First-principles data

Crystal; Symmetry; Functional; Result; experimental value
RbMgBrCl2; P4/mmm; r2SCAN+rVV10; "electron mass (in the ab plane) 0.39 m_e; electron mass (along c) 0.32 m_e"; -
Mn2Hf3S8 (manganese hafnium sulfide); No. 12; r2SCAN; "electron mass (along b) 0.35 m_e; electron mass (at 24° from c) 0.90 m_e; electron mass (along [101]) 6.5 m_e"; -
Ag3HfF7 (silver hafnium fluoride); No. 8; r2SCAN; "electron mass (at 4° from the normal to the bc plane) 0.56 m_e; electron mass (along b) 0.70 m_e; electron mass (at 4° from c) 0.78 m_e"; -
La2S3 (lanthanum sulfide); No. 62; r2SCAN+rVV10; "electron mass (along b) 0.51 m_e; electron mass (along c) 0.62 m_e; electron mass (along a) 0.78 m_e"; -
C11H9N5O6; No. 2; r2SCAN+rVV10; "electron mass (along b) 2.5 m_e; electron mass (at 4° from c) 3.9 m_e"; -
RbGa2P5O16; Pc; r2SCAN; "electron mass (along b) 0.48 m_e; electron mass (at 6° from a) 0.53 m_e; electron mass (at 6° from the normal to the ab plane) 0.56 m_e"; -
BCT-ZnO; -; r2SCAN; "electron mass (in the ab plane) 0.23 m_e; electron mass (along c) 0.20 m_e"; "ZnO (P63mc): electron mass 0.28 m_e (single crystal, in the basal plane, bare mass, magnetic field parallel to c, cyclotron resonance); ZnO (wurtzite, P63mc): electron mass 0.28 m_e (along c, 300 K)"
K2AgAuCl6 (potassium silver gold chloride); No. 12; r2SCAN+rVV10; "electron mass (along b) 0.23 m_e; electron mass (at 2° from a) 0.46 m_e; electron mass (at 2° from the normal to the ab plane) 33 m_e"; -
C14H10Cl2N2; No. 14; r2SCAN+rVV10; "electron mass (at 30° from a) 4.2 m_e; electron mass (along b) 5.1 m_e; electron mass (at 15° from [101]) 7.9 m_e"; -
Dy3GaO6; Cmc21; r2SCAN; "electron mass (along c) 0.44 m_e; electron mass (along a) 0.46 m_e; electron mass (along b) 0.48 m_e"; -
RbRh(SO4)2; No. 12; r2SCAN; "electron mass (along b) 0.74 m_e; electron mass (at 8° from a) 12 m_e"; -
C28H40N2; No. 2; r2SCAN+rVV10; electron mass (along a) 16 m_e; -
Ba6Ca2Ru3TaO18; Cm; r2SCAN; electron mass (along b) 1.4 m_e; -
C11H9NO2Se; P-1; r2SCAN+rVV10; "electron mass (at 21° from [1−10]) 6.2 m_e; electron mass (at 16° from [1−11]) 7.7 m_e; electron mass (at 6° from [110]) 14 m_e"; -
C11H17F3N2O2; P-1; r2SCAN+rVV10; "electron mass (along a) 1.0 m_e; electron mass (normal to the ac plane) 44 m_e"; -
PrTbNBr3; No. 12; r2SCAN+rVV10; "electron mass (along b) 0.93 m_e; electron mass (at 11° from a) 1.4 m_e; electron mass (at 11° from the normal to the ab plane) 4.0 m_e"; -
Y3AlTe6 (yttrium aluminum telluride); No. 36; r2SCAN+rVV10; "electron mass (along a) 0.25 m_e; electron mass (along b) 1.1 m_e; electron mass (along c) 1.5 m_e"; -
C16H18Cu3N2O18P4; No. 2; r2SCAN+rVV10; electron mass (at 4° from [110]) 29 m_e; -
TlSH; Cmcm; r2SCAN; "electron mass (along a) 0.24 m_e; electron mass (along c) 0.27 m_e; electron mass (along b) 0.72 m_e"; -
SbBO4; No. 141; r2SCAN; "electron mass (in the ab plane) 0.29 m_e; electron mass (along c) 0.36 m_e"; -
CaGeF4; No. 38; r2SCAN; "electron mass (along a) 0.58 m_e; electron mass (along b) 0.59 m_e; electron mass (along c) 0.62 m_e"; -
La2InRhO6 (lanthanum indium rhodium oxide); No. 14; r2SCAN; "electron mass (along b) 1.3 m_e; electron mass (at 20° from [101]) 1.4 m_e; electron mass (at 15° from [10−1]) 1.6 m_e"; -
Cd2SnCl8 (cadmium tin chloride); No. 121; r2SCAN+rVV10; "electron mass (in the ab plane) 0.58 m_e; electron mass (along c) 0.62 m_e"; -
Ca2FeO3Br; No. 129; r2SCAN+U+rVV10; electron mass (in the ab plane) 13 m_e; -
V4O3F9; P1; r2SCAN+U; "electron mass (at 14° from b) 13 m_e; electron mass (at 19° from [10−1]) 17 m_e"; -
CsMnO4; Pnma; r2SCAN; "electron mass (along a) 6.7 m_e; electron mass (along b) 9.7 m_e; electron mass (along c) 12 m_e"; -
Sr5ZnGa6S15 (strontium zinc gallium sulfide); No. 40; r2SCAN; "electron mass (along a) 0.25 m_e; electron mass (along c) 0.42 m_e; electron mass (along b) 0.75 m_e"; -
UCm2N4; No. 55; r2SCAN; "electron mass (along a) 2.6 m_e; electron mass (along c) 2.8 m_e; electron mass (along b) 19 m_e"; -
Cs3TeF8; No. 121; r2SCAN; "electron mass (in the ab plane) 18 m_e; electron mass (along c) 14 m_e"; -
La4Cu3MoO12; P21/m; r2SCAN; "electron mass (along c) 2.8 m_e; electron mass (along a) 5.2 m_e"; -
BaY2MnS5 (barium yttrium manganese sulfide); No. 140; r2SCAN; "electron mass (in the ab plane) 0.43 m_e; electron mass (along c) 1.5 m_e"; -
Li3RuH7; P42/mnm; r2SCAN; "electron mass (in the ab plane) 0.55 m_e; electron mass (along c) 1.4 m_e"; -